Calculated properties

With PBE+D3(BJ), we obtain for HgCdPCl [Pmm2] a volume of the unit cell (4 atoms) of 112.4 Å³.
Calculations on GaCo2Y3 [P4/mmm] with GGA-PBEsol yield a volume of the unit cell (Z = 1) of 116.3 Å³.